First-principles data

Calculations on AmSeS (space group P21/c) with r²SCAN yield a resistivity times mean free path along worst axis of 31.1 ×10⁻¹⁶ Ω m² and a spin polarisation of current of -46 %.
With r2SCAN+rVV10, we obtain for a HfSe2/MoSe2 van der Waals heterostructure a binding energy of 15.45 meV/Å², a spacing of 3.529 Å and an interface dipole of 0.037 eV.
Calculations on Pd2Ge (space group I4/mmm) with r²SCAN yield a formation energy of -0.45 eV/atom.
With r2SCAN+rVV10, we obtain for In7SnBi2 (space group P-1) a states at the Fermi level per eV per atom of its element (In 5s) of 0.086, a states at the Fermi level per eV per atom of its element (In 5p) of 0.34, a states at the Fermi level per eV per atom of its element (Sn 5s) of 0.083, a states at the Fermi level per eV per atom of its element (Sn 5p) of 0.35, a states at the Fermi level per eV per atom of its element (Bi 6s) of 0.040 and a states at the Fermi level per eV per atom of its element (Bi 6p) of 0.46.